DFT results

With r²SCAN+D4, we obtain for orthorhombic HfAsTe (space group Immm, #71) a unit-cell volume of 278.2 Å³ and a number of formula units Z of 4.
Calculations on monoclinic Sb3Se2 (space group C2/m, #12) with r²SCAN+rVV10 yield a unit-cell volume (Z = 4) of 577.6 Å³.
Calculations on orthorhombic VMo2S6 (space group Cmcm, #63) with r²SCAN+rVV10 yield a unit-cell volume (36 atoms) of 635.4 Å³.
With r²SCAN, we obtain for orthorhombic Cd3BeSeTe3 (space group Pmm2, #25) a unit-cell volume (Z = 1) of 241.2 Å³.
With GGA-PBEsol, we obtain for rhombohedral KNbO3 (space group R3m, #160) a unit-cell volume (hexagonal axes) of 192.4 Å³ and a number of atoms in the cell of 15.
Calculations on orthorhombic Ti3SiC (space group Pnma, #62) with PET-OMAD-S (machine-learned potential) yield a unit-cell volume (Z = 4) of 263.8 Å³.
With r²SCAN+rVV10, we obtain for cubic Na3LiBe4F12 (space group Ia-3, #206) a unit-cell volume (160 atoms) of 1483 Å³.
With HISS, we obtain for cubic Nb4Mn4Ni4Tl3Ga (space group P-43m, #215) (remark: not the ground state; doubtful) a unit-cell volume of 262.3 Å³ and a number of formula units Z of 1.
Calculations on hexagonal Ti2ZrC (space group P63/mmc, #194) with r²SCAN yield a unit-cell volume of 125.0 Å³, a number of atoms in the cell of 8 and a volume per atom of 15.62 Å³.
With r²SCAN+rVV10, we obtain for monoclinic Rb2U2TiSe6 (space group C2/m, #12) a unit-cell volume (22 atoms) of 691.7 Å³.
With r²SCAN, we obtain for monoclinic Sc5GeS5 (space group C2/m, #12) a unit-cell volume of 436.7 Å³ and a number of formula units Z of 2.
With r²SCAN, we obtain for monoclinic Nb3VB4 (space group Cm, #8) a unit-cell volume of 173.8 Å³, a number of atoms in the cell of 16 and a volume per atom of 10.86 Å³.